Crystal; Space group; expt.; Theory; Remark; ΔE_f [eV per atom]
CaN2Sn; R-3m, rhombohedral; -; r²SCAN; -; -0.60
defect chalcopyrite ZnGa2Se4; I-4; -; PBEsol; -; -0.62
delafossite AgInO2; -; -; r2SCAN+D4; -; -1.27
CeInPt; P-62m, hexagonal; -; r²SCAN; -; -1.06
CaCoGe2O6; C2/c; -; r2SCAN+U; -; -2.16
CsK2O4Rb; C2, monoclinic; -; LDA; doubtful: it includes the strain energy of another functional's geometry; -1.34
Ag2Cd3Hg4Pd4S4; P-4m2, tetragonal; -; r2SCAN+rVV10; -; -0.28
GaSbSc2; Cmcm, orthorhombic; -; r²SCAN; -; -0.87
MnO6ReSr2; Fm-3m, cubic; -; r²SCAN; doubtful; -2.49
Br6CeFe; P-31m, trigonal; -; r2SCAN+U+rVV10; -; -1.38
Ta3Rh3Pd2; Pmmm; -; r²SCAN; -; -0.45
TaNiB; Cmcm; -; r²SCAN; -; -0.64
CrIrPd6; P4/mmm, tetragonal; -; PET-OMat-S (machine-learned potential); -; 0.05
B6HfZr2; R-3m, rhombohedral; -; r2SCAN+rVV10; -; -1.09
GeSb2Te4; I-4m2, tetragonal; GeSb2Te4 (phase not stated): formation enthalpy -92 kJ/mol; HSE06; doubtful: it includes the strain energy of another functional's geometry; 0.01
La2O7Pb4; P-1, triclinic; -; r2SCAN+rVV10; -; -2.24